Crystal  Space group  Case  Functional  ⟨δ⟩ relative to InSb [mm/s]
orthorhombic Sr2BaNa3Sb3  Amm2  recoil-free γ-ray resonance absorption by antimony-121  r²SCAN+rVV10  1.38
AuSb4  P21/c  121Sb Mössbauer spectrum  r²SCAN+rVV10  -2.45
triclinic MnSb4O12  P1  recoil-free γ-ray resonance absorption by antimony-121  r2SCAN meta-GGA  8.03
Sr3SbO6  R-3  121Sb Mössbauer spectrum  r2SCAN meta-GGA  8.18
monoclinic Bi2Sc6Sb3Te  C2/m  recoil-free γ-ray resonance absorption by antimony-121  r²SCAN+rVV10  1.45